formula; symmetry; case; theory; remark; heat of solution ΔH_sol from the pure element [eV]
CoNiSi4; P4/mmm, No. 123; dilute boron replacing silicon; DFT-r2SCAN; with a chemical potential of -0.32 eV for the replaced atom; 1.57